First-principles data

PET-OMAD-S (machine-learned potential) gives rock-salt ZrC (space group Fm-3m) (at 1.5 GPa) (remark: doubtful: the result may have an error that comes from the set-up or the analysis) a Cp(300 K) of 38.04 J/(mol K) and an entropy at 298.15 K of 34.40 J/(mol K). In the lab, ZrC (B1, Fm-3m) at ambient pressure shows a heat capacity of 37.8 J/(mol K). In the lab, ZrC (Fm-3m) at ambient pressure shows a standard entropy of 33.32 J/(mol K) (298 K).
a learned potential, harmonic, on a structure that the potential relaxed and DFT didn't predicts that trigonal La2CF (space group P-3m1) (at: A) has an upper edge divided by lower edge of the lowest-frequency gap in the phonon spectrum computed with a machine-learning force field (1 without a gap) of 1.05, a zero-point energy from a machine-learned potential of 37.6 meV atom⁻¹, a vibrational entropy at 298 K by a learned potential of 123.2 J/(mol K) and a lowest phonon frequency at the A point from a machine-learned potential (negative if imaginary) of 4 cm^-1.